Calculated properties

Calculations on a self-trapped hole polaron in tetragonal Ga2TeS4 in No. 87 with r²SCAN+rVV10 yield a level position above the VBM of 0.61 eV, a structural distortion energy ΔE_dist of 0.61 eV and a hopping barrier of 0.00 eV.
With r²SCAN+U, we obtain for triclinic K2Cu3CoF12 in No. 2 a magnitude of e²qQ/h at the Co site of 109 MHz and a frequency of the uppermost Co NQR line of 23.2 MHz.